Calculated properties

* Hf$_{2}$RhV$_{2}$ (I4/mmm, tetragonal): r2SCAN meta-GGA intraband plasma frequency 1.96 eV, √⟨v_F²⟩ 1.74 ×10⁵ m/s, ρ$_{0}$ × λ 26.2 ×10⁻¹⁶ Ω m², ħω_p,min 1.64 eV, highest plasma frequency ω$_{p}$ in any direction 2.09 eV, electrical resistivity times electron mean free path (ρ·λ) for transport along the best axis 23.7 ×10⁻¹⁶ Ω m²
* triclinic In$_{4}$Sn$_{3}$O$_{12}$(001) on top of rhombohedral InSe(0001): r²SCAN+rVV10 work of separation per unit area 0.32 J/m², smallest cross-interface atomic separation 2.86 Å, interfacial dipole energy 0.49 eV